Computed values

Within r²SCAN, RhSn2 (I4/mcm, #140) (remark: without LO-TO splitting) is found to have a highest phonon wavenumber at q = 0 (without LO–TO splitting) of 228 1/cm.
Within r²SCAN+rVV10, Nb2S9 (P-1) (remark: without LO-TO splitting) is found to have a highest phonon wavenumber at q = 0 (without LO–TO splitting) of 561 1/cm.